We ran SCAN+rVV10 on AgTi3 (space group P6_3/mmc, no. 194) and found that its unit-cell volume (Z = 2) is 133.8 Å³.
We ran r2SCAN+U+rVV10 on CoKO2 (space group R-3m, no. 166) and found that its unit-cell volume (hexagonal axes) is 130.7 Å³ and its number of formula units Z is 3.
When Cd6S5Se (space group R3m, no. 160) is calculated with PBEsol, the unit-cell volume (hexagonal axes, 36 atoms) is 913.5 Å³.
When SnPtS3Te (space group P3m1) is calculated with r2SCAN+rVV10, the unit-cell volume is 137.9 Å³ and the number of formula units Z is 1.